First-principles data

Li2HfTiIr2Sn2 (P-4m2) by DFT-HSE06 → theoretical band gap 1.8 eV
Fe4GaAl5 (P4/mmm), (110) surface, 4.1 Å thick film by DFT-PBEsol → surface energy 1.7 J/m2
MgNi(TeO3)2 (C2/c) by DFT-HSE06 → sizes of the largest moments within atomic spheres (Ni) 1.72 μB
CrTa2O5N (Cmmm) by r2SCAN+U → Curie Weiss temperature -25 K
Sr2AuAs (Fm-3m) by r2SCAN+rVV10 → gap slope with pressure -18.4 meV/GPa, theoretical gap slope with log volume 0.91 eV, theoretical least direct gap slope with log volume -1.48 eV, hydrostatic bulk modulus 49.2 GPa
Sr2MgNi16 (R3m) by DFT-r2SCAN → magnetisation 0.41 T, spin polarisation at Fermi level -71 %
HfZr2C2 (P3m1) by DFT-PBEsol → energy of formation -0.8 eV/atom
Rh2In3 (P-3m1), at a pressure of 4 GPa by DFT-r2SCAN → lowest optical phonon at the zone centre (negative if imaginary) 109.7 cm⁻¹